Calculated properties

HSE03 predicts that In₄Au₄BiSb₃ [P-43m] has a unit cell volume of 307.6 Å³ and a number of formula units Z of 1.
HSE06+D3(BJ) gives Ti₂TeSe₅ [Pm] a conventional cell volume of 167.9 Å³ and a number of atoms in the cell of 8.
r²SCAN gives LiBaIn4 [Pmma] a unit cell volume (Z = 2) of 331.6 Å³ and a volume per atom of 27.63 Å³.
rSCAN gives Te [Pm-3m] a unit cell volume (1 atom) of 32.37 Å³ and a volume per atom of 32.37 Å³.
r²SCAN predicts that BaAlGe [P-6m2] has a volume of the unit cell (Z = 1) of 85.41 Å³.
r²SCAN gives SrZnGa₂ [Cmcm] a unit cell volume of 339.5 Å³ and a number of formula units Z of 4.
rVV10 gives Sn₂TiS₄Te₂ [C2/m] a volume of the unit cell of 477.5 Å³ and a number of atoms in the cell of 18.
PET-OMAD-S (machine-learned potential) predicts that RbCd2AsSe [I-4m2] has a unit cell volume (Z = 2) of 330.7 Å³.
PET-MAD-S 1.6 (machine-learned potential) gives CaAg₄Sb [F-43m] a volume of the conventional unit cell (24 atoms) of 499.2 Å³.
r²SCAN+rVV10 gives ScAlN2 [Pna21] a cell volume of 192.7 Å³ and a number of formula units Z of 4.
optB86b-vdW predicts that IrRhCuGa [F-43m] has a volume of the unit cell of 213.5 Å³ and a number of formula units Z of 4.
PET-OMat-S (machine-learned potential) gives TiSSe [Cm] a cell volume (24 atoms) of 510.0 Å³.